Task: estimate the r2SCAN+U result for FeO11V3Zn2 [P-1, No. 2].
Answer: conventional cell volume (Z = 2) 414.5 Å³ and volume per atom 12.19 Å³

Task: estimate the r²SCAN result for Co2GaNb2Sb [I-42d, No. 122].
Answer: conventional cell volume (24 atoms) 392.6 Å³ and volume per atom 16.36 Å³

Task: estimate the HSE result for PdPtW [Cmcm, No. 63].
Answer: conventional cell volume 178.1 Å³, number of atoms in the cell 12 and volume per atom 14.84 Å³

Q: What does GGA-PBE give for CsK3Se [P63/mmc, No. 194]?
A: The conventional cell volume (Z = 2) is 712.1 Å³.

Q: What does r²SCAN give for LaCo2As2 [I4/mmm]?
A: The conventional cell volume (Z = 2) is 172.6 Å³.

Q: What does GGA-PBE give for C3GePb4 [P-43m, No. 215]?
A: The conventional cell volume is 180.1 Å³ and the number of atoms in the cell is 8.

Task: estimate the PBE+D3(BJ) result for HgSeSnTe [R3m, No. 160].
Answer: conventional cell volume (hexagonal axes) 391.7 Å³ and number of atoms in the cell 12

Task: estimate the r2SCAN+rVV10 result for AgInI2 [C2/m].
Answer: conventional cell volume (Z = 4) 589.3 Å³

Q: What does SevenNet-l3i5 (machine-learned potential) give for LuCuO2 [P63/mmc]?
A: The conventional cell volume is 116.2 Å³ and the number of atoms in the cell is 8.

Task: estimate the PET-OMat-S (machine-learned potential) result for lithium nickel oxide [C2/m, No. 12].
Answer: conventional cell volume (Z = 2) 68.68 Å³

Q: What does r²SCAN give for Sn2Ge7Si3 [P3m1]?
A: The conventional cell volume is 288.1 Å³ and the number of formula units Z is 1.

Q: What does HSE give for IrPb [P63/mmc, No. 194]?
A: The conventional cell volume (Z = 2) is 82.97 Å³ and the volume per atom is 20.74 Å³.

Task: estimate the r²SCAN result for AlAs3GaIn2P [Fmm2, No. 42].
Answer: conventional cell volume 1587 Å³ and number of atoms in the cell 64

Q: What does r²SCAN give for AuSnY [P63mc, No. 186]?
A: The conventional cell volume (Z = 2) is 141.3 Å³.

Q: What does r²SCAN give for BMn10N20Si9 [I-4, No. 82]?
A: The conventional cell volume is 823.2 Å³, the number of formula units Z is 2 and the volume per atom is 10.29 Å³.

Task: estimate the PET-MAD-S 1.6 (machine-learned potential) result for Ag4Si [Cmmm].
Answer: conventional cell volume (Z = 2) 179.1 Å³

Q: What does DFT-LDA give for Sn4SSe3 [P4/mmm]?
A: The conventional cell volume is 200.9 Å³, the number of formula units Z is 1 and the volume per atom is 25.11 Å³.

Q: What does r²SCAN give for F3KO2W [Imma, No. 74]?
A: The conventional cell volume (Z = 4) is 453.9 Å³.

Q: What does SOGGA11 give for FrNbRb2Te4 [I-42m, No. 121]?
A: The conventional cell volume (16 atoms) is 965.2 Å³.

Task: estimate the r²SCAN result for Ga2In2S3Te [Pm, No. 6].
Answer: conventional cell volume 201.0 Å³, number of formula units Z 1 and volume per atom 25.12 Å³

Q: What does BEEF-vdW give for AgAu2Sn [R3m, No. 160]?
A: The conventional cell volume (hexagonal axes) is 275.5 Å³, the number of formula units Z is 3 and the volume per atom is 22.96 Å³.

Q: What does r²SCAN give for As2CoCuHf4 [Pm, No. 6]?
A: The conventional cell volume (8 atoms) is 138.0 Å³ and the volume per atom is 17.25 Å³.

Q: What does r²SCAN give for neptunium nitride [Fm-3m, No. 225]?
A: The conventional cell volume (8 atoms) is 122.4 Å³ and the volume per atom is 15.30 Å³.

Task: estimate the r2SCAN+rVV10 result for As4La8Se3 [C2/m, No. 12].
Answer: conventional cell volume (Z = 2) 911.4 Å³

Task: estimate the GGA-PBE result for AlCu2Ni [F-43m, No. 216].
Answer: conventional cell volume 193.4 Å³ and number of formula units Z 4

Q: What does r²SCAN give for TaNbMo2 [Fm-3m]?
A: The conventional cell volume is 266.4 Å³ and the number of formula units Z is 4.

Q: What does SevenNet-l3i5 (machine-learned potential) give for wurtzite beryllium oxide [P63mc, No. 186]?
A: The conventional cell volume (4 atoms) is 27.94 Å³.

Q: What does r²SCAN give for N6SrZr4 [Cmcm, No. 63]?
A: The conventional cell volume is 590.9 Å³, the number of formula units Z is 4 and the volume per atom is 13.43 Å³.

Q: What does MACE-MPA-0 (machine-learned potential) give for Br2HK [I4/mcm, No. 140]?
A: The conventional cell volume is 463.9 Å³, the number of formula units Z is 4 and the volume per atom is 28.99 Å³.

Q: What does r2SCAN+rVV10 give for arsenolamprite (arsenic) (remark: doubtful: it relaxed to a cell whose proportions differ from the given one's by over 8%)?
A: The conventional cell volume is 188.8 Å³, the number of atoms in the cell is 8 and the volume per atom is 23.60 Å³.

Q: What does r²SCAN give for PtIr2O6 [P42/mnm]?
A: The conventional cell volume is 193.3 Å³ and the number of atoms in the cell is 18.

Task: estimate the PET-OMat-S (machine-learned potential) result for ZrMn6AlInSn4 [P-6m2].
Answer: conventional cell volume 220.9 Å³ and number of atoms in the cell 13